{"formula": "Rh7Ag", "sg": "Fm-3m", "case": "(001) in-plane biaxial strain of -1.2%", "xc": "GGA-PBEsol", "density of states within about 0.2 eV of the Fermi level [states/eV per atom]": 1.537, "energy relative to the unstrained cell [meV/atom]": 4.807, "mean in-plane stress, positive in tension [GPa]": -4.706}